Simulation summary

r2SCAN + SOC predicts that mobile electrons in monoclinic HfCaGe2O7 [C2, no. 5] has a 900 K Seebeck coefficient when doped to 1e+18 carriers per cubic centimeter of -539 μV/K, a 900 K Seebeck coefficient when doped to 1e+19 carriers per cubic centimeter of -342 μV/K and a 900 K Seebeck coefficient when doped to 1e+20 carriers per cubic centimeter of -160 μV/K. r2SCAN + SOC gives mobile electrons in orthorhombic BiLiO2 [Ibam, no. 72] a 900 K Seebeck coefficient when doped to 1e+18 carriers per cubic centimeter of -680 μV/K, a 900 K Seebeck coefficient when doped to 1e+19 carriers per cubic centimeter of -481 μV/K, a 900 K Seebeck coefficient when doped to 1e+20 carriers per cubic centimeter of -284 μV/K and a 900 K Seebeck coefficient when doped to 1e+21 carriers per cubic centimeter of -97 μV/K.